DFT (PBEsol) gives Ir6Mg2B (Fm-3m) (wavelength: 633, thickness: 10) an average 400–700 nm optical absorption per particle volume for a small spherical nanoparticle in water of 16.3 μm² per μm³, an average 700–1350 nm optical absorption per particle volume for a small spherical nanoparticle in water of 4.2 μm² per μm³ and an average interband ε2 from 800 to 2500 nm of 57.8.